Within BSE on r2SCAN, Ba3Te2O9 (P63/mmc) (element: O, site: O1) is found to have a BSE core-exciton binding energy of the first O K-edge peak of 1.7 eV and an oxygen K-edge XANES linear dichroic signal of 4.46 Mb.